Calculated properties

Within SevenNet-l3i5 (machine-learned potential), KScRu2O6 in P4/mmm is found to have a unit-cell volume (10 atoms) of 118.7 Å³ and a volume per atom of 11.87 Å³.
Within r2SCAN, tetragonal Pd4CuGaP in P4/mmm, No. 123 is found to have a cell volume V of 100.6 Å³ and a number of formula units Z of 1.
Within PET-OMat-S (machine-learned potential), K2TlVSe4 in I-42m is found to have a unit cell volume (16 atoms) of 512.3 Å³.
SrSb2Te in P4/mmm was studied in PBEsol, where its unit cell volume equals 114.5 Å³ and its number of formula units Z equals 1.
trigonal magnesium antimonate (MgSb2O6) in P-31m, No. 162 was studied in PBEsol, where its cell volume V equals 106.4 Å³ and its number of formula units Z equals 1.
tetragonal TaVPd2 in P4mm, No. 99 was studied in HSE06, where its unit cell volume equals 60.77 Å³, its number of formula units Z equals 1 and its volume per atom equals 15.19 Å³.
YMnAl in R-3m was studied in r2SCAN, where its cell volume V (hexagonal axes, Z = 18) equals 1092 Å³.
Within HSE06, rhombohedral Nd3HoO6 in R-3, No. 148 is found to have a cell volume (hexagonal axes) of 990.0 Å³ and a number of formula units Z of 6.